Calculated properties

r2SCAN+rVV10 predicts that a-Si44C24N32 (at.%, mass density 2.489 g cm⁻³) (remark: a learned potential made the glass) has a Cahill minimum lattice thermal conductivity at 300 K of 1.5 W/m·K, a Cahill-Pohl minimum thermal conductivity at high temperature of 2.1 W/m·K, a compressional wave velocity of 9.37 km/s and a shear wave velocity of 5.75 km/s.

r2SCAN meta-GGA predicts that Li3LuP2 (space group P-3m1, #164) has a ΔE_f of -1.12 eV/atom.

r2SCAN meta-GGA predicts that AuGeLa (space group P6_3mc, #186) has an absorptive part of the interband relative permittivity at 3 eV of 13 and an absorptive part of the interband relative permittivity at 5 eV of 9.3.

r2SCAN+rVV10 predicts that ClK3OS3W (space group Pca2_1, #29) has an n-type DOS effective mass of 1.8 m₀, an effective DOS N_c (T = 300 K) of 6e+19 cm^-3, a ΔE to next CB of 0.02 eV, an effective hole mass of 3.6 m₀, a density of states effective mass of holes of 3.3 m₀ and a valence band effective density of states N_v at 300 K of 1.5e+20 cm^-3.

HSE06 hybrid DFT gives a (110) slab of C2H5CdN3O5S (space group P-1, #2) (terminated by H over H, H, H, O, O, CN and H, from the bulk band edges) a conduction band minimum below the vacuum level of 1.27 eV.

RPBE gives CaFeO6Si2 (space group C2/c, #15) (remark: in its own antiferromagnetic order) a net magnetization of 0.00 μB per atom.

r2SCAN+U gives Mn(SeO3)2 (space group P21/c) (at 300 K) a κ_L,a of 17 W/m·K, a lattice thermal conductivity κ_l in the b direction of 7.3 W/m·K and a lattice thermal conductivity along the c axis of 12 W/m·K.

r2SCAN meta-GGA predicts that AmBa3O9Sc2 (space group P-3m1, #164) has a VB1–VB2 splitting in the spin channel of the VBM of 0.12 eV.

r2SCAN meta-GGA gives EuF6Fr3 (space group R-3m, #166) a shortest Eu–F bond length of 2.23 Å and a shortest Fr–F bond length of 2.99 Å.

rev-vdW-DF2 gives a neutral Te monovacancy (V(Te)) (site 2 of 2) in AsTe2Tl (space group R3m, #160) (28-atom cell, chemical potentials of the pure elements) (remark: doubtful: it includes the strain energy of another functional's geometry) a ΔE_f of 1.89 eV.

r2SCAN with HSE06's shift predicts that amorphous Nb55Ti30Ta15 oxide (remark: a learned potential made the glass) has a calculated Tauc optical gap of 4.067 eV and an index of refraction (n) for 633 nm light of 2.247.

r2SCAN meta-GGA gives Na2Sb4O7 (space group C2/c) (at 300 K) a lattice heat conductivity of 1.4 W/m·K, a monoisotopic lattice thermal conductivity of 1.4 W/m·K, a lattice thermal conductivity at a grain size of 100 nm of 1.2 W/m·K, a phonon thermal diffusivity of 0.76 mm²/s, a heat capacity at constant volume (C_v) of 1.84 MJ/(m³ K) and a heat-capacity-weighted phonon–phonon linewidth in per cent of frequency of 4.6.